Simulation summary

crystal  space group  method  result  measured
Sc4Pt2Ag  #166  r²SCAN  hull distance 44 meV/atom; cohesive energy (E_coh) 5.22 eV per atom; density of states at the Fermi energy 0.72 per eV per atom; γ_bare 11.97 mJ/(mol K²); density 8.03 g/cm³; heat of formation with spin-orbit effects included -0.883 eV per atom  -
MnNb4S8  #194  r²SCAN  hull distance 0.0 meV/atom; cohesive energy (E_coh) 5.35 eV per atom; density of states at the Fermi energy 0.39 per eV per atom; γ_bare 12.0 mJ/(mol K²); density 4.65 g/cm³  Mn0.25NbS2 (alloy, hexagonal, P63/mmc): density = 4.65 g/cm³
Y3GaSe2  #71  r²SCAN  hull distance 2 meV/atom; cohesive energy (E_coh) 5.03 eV per atom; density of states at the Fermi energy 0.19 per eV per atom; γ_bare 2.76 mJ/(mol K²); density 5.55 g/cm³  -
Ti4WIn3  #123  r²SCAN  hull distance 44 meV/atom; cohesive energy (E_coh) 4.43 eV per atom; density of states at the Fermi energy 0.62 per eV per atom; γ_bare 11.76 mJ/(mol K²); density 8.15 g/cm³; heat of formation with spin-orbit effects included -0.194 eV per atom  -